monoclinic Cl2Cs2F4Ti [#12] / HSE / lowest optical phonon frequency at Γ (imaginary shown as negative): 35.96 cm⁻¹
tetragonal AgCuHgS4Sn [#82], +1.5% biaxial strain in the (001) plane / PET-MAD-S 1.6 (machine-learned potential) / lowest optical phonon frequency at Γ (imaginary shown as negative): 36.58 cm⁻¹
trigonal GaGeP [#156] / GGA-PBEsol / lowest optical phonon frequency at Γ (imaginary shown as negative): 60.97 cm⁻¹
tetragonal CoFe3Ni2 [#123] / r²SCAN / lowest optical phonon frequency at Γ (imaginary shown as negative): 76.24 cm⁻¹
tetragonal Al3BN2P2 [#115], +0.8% biaxial strain in the (001) plane / HISS / lowest optical phonon frequency at Γ (imaginary shown as negative): 196.9 cm⁻¹
monoclinic Al2AsGa2N3 [#8] / GGA-PBEsol / lowest optical phonon frequency at Γ (imaginary shown as negative): 92.59 cm⁻¹
full-Heusler Fe2MnSi, +1.5% uniaxial strain along [001], other dimensions held / HSE (remark: doubtful) / lowest optical phonon frequency at Γ (imaginary shown as negative): -461.3 cm⁻¹
tetragonal BaGa3In [#119], +3% biaxial strain in the (001) plane, other dimensions held / HSE / lowest optical phonon frequency at Γ (imaginary shown as negative): 43.34 cm⁻¹
orthorhombic O4WZr [#44] / GGA-PBEsol / lowest optical phonon frequency at Γ (imaginary shown as negative): 36.83 cm⁻¹
orthorhombic As2B5P2Sb [#44] / r²SCAN / lowest optical phonon frequency at Γ (imaginary shown as negative): 137.7 cm⁻¹ / average lattice thermal conductivity at 300 K: 141.3 W/m·K / directionally averaged lattice thermal conductivity at 300 K without isotope scattering: 157.6 W/m·K
AgIn3P2Te2 [P-4m2] / GAM / lowest optical phonon frequency at Γ (imaginary shown as negative): 28.77 cm⁻¹
trigonal Cl6PbRbSb [#149] / r²SCAN / lowest optical phonon frequency at Γ (imaginary shown as negative): -42.99 cm⁻¹ / mean electronic dielectric constant ε∞: 3.084 / zero-frequency electronic refractive index (directional average): 1.756 / birefringence Δn (ne − no): -0.185
orthorhombic GaLiSSe [#24] / r²SCAN / lowest optical phonon frequency at Γ (imaginary shown as negative): 90.70 cm⁻¹
rhombohedral HgMg2O5Zn2 [#160] / r²SCAN / lowest optical phonon frequency at Γ (imaginary shown as negative): 19.61 cm⁻¹
rhombohedral Be3CdS2Se2 [#160], on the lattice of Be3ZnS2Se2 / r²SCAN / lowest optical phonon frequency at Γ (imaginary shown as negative): 34.53 cm⁻¹ / mean electronic dielectric constant ε∞: 5.680 / zero-frequency electronic refractive index (directional average): 2.383 / birefringence Δn (ne − no): 0.071
tetragonal CdMg2O4Zn [#121], +0.8% biaxial strain in the (001) plane / r²SCAN / lowest optical phonon frequency at Γ (imaginary shown as negative): 129.0 cm⁻¹ / mean electronic dielectric constant ε∞: 3.694 / zero-frequency electronic refractive index (directional average): 1.922
orthorhombic Mo2NiRu [#25] / MACE-MPA-0 (machine-learned potential) / lowest optical phonon frequency at Γ (imaginary shown as negative): 74.87 cm⁻¹
tetragonal CaCsP [#129], +1% biaxial strain in the (001) plane / GGA-PBEsol / lowest optical phonon frequency at Γ (imaginary shown as negative): 47.74 cm⁻¹ / mean electronic dielectric constant ε∞: 6.049 / zero-frequency electronic refractive index (directional average): 2.459 / birefringence Δn (ne − no): -0.026
tetragonal beryllium telluride [#136] / r²SCAN / lowest optical phonon frequency at Γ (imaginary shown as negative): 23.93 cm⁻¹ / average lattice thermal conductivity at 300 K: 26.96 W/m·K / lattice contribution to the thermal conductivity normal to the c axis at 300 K: 21.24 W/m·K / lattice thermal conductivity κL along c at 300 K: 38.40 W/m·K / directionally averaged lattice thermal conductivity at 300 K without isotope scattering: 32.88 W/m·K
hexagonal calcium difluoride [#189] / r²SCAN / lowest optical phonon frequency at Γ (imaginary shown as negative): 83.36 cm⁻¹ / mean electronic dielectric constant ε∞: 2.351 / zero-frequency electronic refractive index (directional average): 1.533 / birefringence Δn (ne − no): -0.014; vs experimental value: CaF2 (Fm-3m): electronic permittivity = 2.036 (extrapolated from visible refractive index, refractive index dispersion), size of the birefringence = 0.0025 (evaporated film, from columnar microstructure, optic axis normal to film); CaF2 (fluorite, Fm-3m): refractive index = 1.43 (at 1000 nm)
rhombohedral HfS2Sn [#166] / GGA-PBEsol / lowest optical phonon frequency at Γ (imaginary shown as negative): 29.76 cm⁻¹
rhombohedral BiBrCa2 [#166] / GGA-PBEsol / lowest optical phonon frequency at Γ (imaginary shown as negative): 45.24 cm⁻¹
monoclinic Ca3Ge4Sr [#8], +2% uniaxial strain along [100] / r²SCAN / lowest optical phonon frequency at Γ (imaginary shown as negative): 79.28 cm⁻¹
hexagonal SeZr2 [#194] / HISS / lowest optical phonon frequency at Γ (imaginary shown as negative): 88.77 cm⁻¹
Fr2BaCl4 [I4/mmm] / HISS / lowest optical phonon frequency at Γ (imaginary shown as negative): -35.80 cm⁻¹
Ba2AuAs [Fm-3m] / GGA-PBEsol / lowest optical phonon frequency at Γ (imaginary shown as negative): 55.70 cm⁻¹
tetragonal CaH8Sr3 [#139] / HSE / lowest optical phonon frequency at Γ (imaginary shown as negative): 117.0 cm⁻¹
cubic CuOSc3 [#221] / LDA / lowest optical phonon frequency at Γ (imaginary shown as negative): 120.8 cm⁻¹
orthorhombic NbPd2 [#71], at 6 GPa / GGA-PBEsol / lowest optical phonon frequency at Γ (imaginary shown as negative): 143.9 cm⁻¹
tetragonal C2CuNa [#123], +1% biaxial strain in the (110) plane / GGA-PBEsol / lowest optical phonon frequency at Γ (imaginary shown as negative): 92.95 cm⁻¹
monoclinic Hf2S5SeTi [#8] / rVV10 / lowest optical phonon frequency at Γ (imaginary shown as negative): -56.47 cm⁻¹
tetragonal CuHf3 [#123], on the lattice of Hf3Pd / r²SCAN / lowest optical phonon frequency at Γ (imaginary shown as negative): 82.79 cm⁻¹ / 300 K lattice-scattering resistivity in the basal plane: 49.34 μΩ cm / phonon resistivity ρph parallel to c at T = 300 K: 113.8 μΩ cm / EPC constant λ: 0.539 / electron mean free path (EMFP) at 300 K: 2.724 nm